First-principles data

1. Cu2ZrSeS2 (Cm): DFT (PBEsol) bulk modulus K 59 GPa
2. In3SbS6 (P2_1/m), mobile holes (h⁺): HSE06 + spin-orbit coupling Seebeck coefficient S at T = 900 K and doping concentration 1e+18 cm⁻³ 747 μV K⁻¹, Seebeck coefficient S at T = 900 K and doping concentration 1e+19 cm⁻³ 548 μV K⁻¹, Seebeck coefficient S at T = 900 K and doping concentration 1e+20 cm⁻³ 351 μV K⁻¹, Seebeck coefficient S at T = 900 K and doping concentration 1e+21 cm⁻³ 159 μV K⁻¹
3. SrSnSb2 (I4/mcm): HSE06 hybrid DFT theoretical bandgap 0.00 eV
4. Ti2NbV2Fe (C2/m), ε_biax = -1.5% in the (100) plane: PET-OMat-S (machine-learned potential) (remark: without LO-TO splitting) highest-frequency Γ mode without LO–TO splitting 387 cm-1
5. Nb2RuIrO8 (Imm2), ε_biax = +1% in the (001) plane: TM cell volume per atom 11.5 Å^3/atom
6. MgZrAuZn (F-43m): PBEsol+SOC lowest zone-center optical phonon frequency (negative if imaginary) 102.4 cm-1
7. Mg3Nb2O8 (Cmce), mobile holes (h⁺): r2SCAN + spin-orbit coupling (remark: The holes are so heavy that they may hop rather than move in bands, which the calculation assumes) Seebeck coefficient S at T = 600 K and doping concentration 1e+18 cm⁻³ 792 μV K⁻¹, Seebeck coefficient S at T = 600 K and doping concentration 1e+19 cm⁻³ 594 μV K⁻¹, Seebeck coefficient S at T = 600 K and doping concentration 1e+20 cm⁻³ 395 μV K⁻¹, Seebeck coefficient S at T = 600 K and doping concentration 1e+21 cm⁻³ 197 μV K⁻¹
8. WPd6Zn (P4/mmm): r2SCAN meta-GGA ρλ product along the least favorable axis 50.2 ×10⁻¹⁶ Ω m²